Calculated properties

With r2SCAN meta-GGA, we obtain for alpha-zirconium sulfate (evaluated at temperature T = 300 K) a volumetric heat capacity at constant volume of 2.22 MJ/(m³ K).